compound, space group, method, remark, result
barium vanadium sulfide, P6₃/mmc, DFT (LDA), -, magnetic moment 0.58 μB per formula unit
cesium nickel trichloride, P6₃/mmc, rev-vdW-DF2+U, other calculations of this phase find no net moment, total magnetic moment 2.0 μB/formula unit